DFT results

According to r2SCAN with HSE06 band edges, an Al-for-Si substitution in Sr₃Ga₃SbSi₂O₁₄ (P321) has a transition level above valence band (+1/0) of 0.59 eV, a transition level below conduction band (+1/0) of 4.92 eV, a transition level above valence band (0/-1) of 1.47 eV and a transition level below conduction band (0/-1) of 4.04 eV.
According to PBE0, a defect pair of a N-for-O substitution and a Cl-for-O substitution in sapphire (Al₂O₃) (remark: the host may rearrange around Cl_O–N_O(-2); at or just beyond a band edge in HSE06) has a transition level above valence band (0/-2) of 8.52 eV and a transition level below conduction band (0/-2) of 0.33 eV.
According to DFT-HSE06, a defect pair of an interstitial F atom and a C-for-O substitution in m-HfO₂ (remark: C_O–F_i(+1) can rearrange into a lower defect; C_O–F_i can rearrange into a lower defect) has a transition level above valence band (+1/0) of 3.20 eV and a transition level below conduction band (+1/0) of 2.49 eV.